Simulation summary

According to r2SCAN, O₄SnTi (space group Cm, monoclinic) has an elastic constant C11 of 349 GPa, an elastic constant C12 of 95.1 GPa, an elastic constant C13 of 149 GPa, an elastic constant C22 of 441 GPa, an elastic constant C23 of 106 GPa and an elastic constant C33 of 351 GPa. According to r2SCAN, Cu₅Zn₁₂Zr₂ (space group R3̄m, rhombohedral) has an electric field gradient Vzz at Zr of -0.90 ×10²¹ V/m², a Zr-site field-gradient asymmetry parameter of 0.00, a Zr NQCC (absolute value) of 3.85 MHz and a position of the highest-frequency peak in the zirconium NQR spectrum of 1.15 MHz. According to HSE06, S on the C site (S_C) in Al₂CS (space group I4̄2d, tetragonal) (remark: further charges may be stable) has a (+2/+1) charge transition level above the VBM of 2.34 eV, a (+2/+1) charge transition level below the CBM of 0.18 eV, a (+1/0) charge transition level above the VBM of 2.48 eV and a (+1/0) charge transition level below the CBM of 0.05 eV. According to HISS, a (100) thin film of CaRuSn (film thickness ~9 Å, plane indexed on the ordered lattice) has a theoretical band gap Eg of 0.0 eV.